Computed values

r2SCAN meta-GGA gives the titanium tantalum boride TiTa3B4 [Cm] a cell volume of 176.8 Å³, a number of formula units Z of 2 and a volume per atom of 11.05 Å³.
r²SCAN+D3(BJ) gives Sn4TiS4Se6 [P3m1] a unit cell volume (Z = 1) of 362.5 Å³ and a volume per atom of 24.17 Å³.
r²SCAN+U+rVV10 gives MgFeCrO4 [Imma] a cell volume of 294.8 Å³, a number of atoms in the cell of 28 and a volume per atom of 10.53 Å³.
HISS gives the tantalum tungsten germanide Ta2WGe6 [C222] a conventional cell volume (Z = 2) of 277.1 Å³ and a volume per atom of 15.40 Å³.
GGA-PBE predicts that the lead strontium zirconium oxide PbSrZr2O6 [Amm2] has a cell volume V of 296.3 Å³ and a number of atoms in the cell of 20.
r²SCAN+rVV10 gives the strontium lead telluride SrPb4Te5 [I4/mmm] a unit cell volume of 696.6 Å³, a number of formula units Z of 2 and a volume per atom of 34.83 Å³.
r2SCAN meta-GGA gives Na5AuO2(CO3) [Pmm2] a cell volume of 184.4 Å³ and a number of formula units Z of 1.
DFT-LDA predicts that ordered Hf0.5Zr0.5O2 [P4/mmm] has a unit cell volume of 63.01 Å³, a number of atoms in the cell of 6 and a volume per atom of 10.50 Å³.
GGA-PBEsol gives ordered TaAs0.5P0.5 [Cm] a conventional cell volume (16 atoms) of 259.6 Å³.
r2SCAN meta-GGA gives Mo3Pd25In4 [Fm-3m] a conventional cell volume (256 atoms) of 3965 Å³.
r²SCAN+rVV10 predicts that the indium selenide In25Se24 [Cm] has a unit cell volume (Z = 2) of 2883 Å³.
GGA-PBE predicts that the barium zirconium sulfide Ba3Zr2S7 [P4_2/mnm] has a unit cell volume (Z = 4) of 1300 Å³ and a volume per atom of 27.08 Å³.
r²SCAN+U gives Mg2Pd3Ti2O12 [P2/m] a volume of the unit cell of 232.4 Å³ and a number of formula units Z of 1.
r2SCAN meta-GGA predicts that the cerium copper silicide CeCuSi [P6_3/mmc] has a unit cell volume (Z = 2) of 122.9 Å³.
r²SCAN+rVV10 predicts that Pb2InTe2Br [Cmcm] has a unit cell volume of 1617 Å³, a number of formula units Z of 8 and a volume per atom of 33.68 Å³.
r²SCAN+rVV10 gives the potassium nickel telluride K2NiTe2 [Immm] a unit cell volume (Z = 2) of 305.3 Å³.
MACE-MPA-0+D3(BJ) (machine-learned potential) gives rock salt magnesium selenide a cell volume V (8 atoms) of 159.1 Å³.
r²SCANh predicts that Y2CS [R-3m] has a volume of the conventional unit cell (hexagonal axes) of 228.5 Å³, a number of atoms in the cell of 12 and a volume per atom of 19.04 Å³.
r2SCAN meta-GGA gives Ga3AlP2Sb2 [R3m] a unit cell volume (hexagonal axes) of 589.6 Å³, a number of formula units Z of 3 and a volume per atom of 24.57 Å³.
GGA-PBEsol predicts that PbHg2Se2Te [P3m1] has a volume of the conventional unit cell (6 atoms) of 155.8 Å³.
BEEF-vdW predicts that the silver niobium molybdenum oxide AgNbMoO6 [P-42_1m] has a unit cell volume of 241.2 Å³ and a number of atoms in the cell of 18.
HSE06 hybrid DFT predicts that intermetallic Pt2PdGa [P4/mmm] has a unit-cell volume of 59.19 Å³, a number of atoms in the cell of 4 and a volume per atom of 14.80 Å³.
rev-vdW-DF2 gives TiMoSeTe3 [P-6m2] a volume of the unit cell of 296.0 Å³ and a number of atoms in the cell of 12.
r²SCAN+rVV10 gives the mercury cadmium fluoride HgCd2F6 [P3_112] a unit cell volume (Z = 3) of 357.8 Å³ and a volume per atom of 13.25 Å³.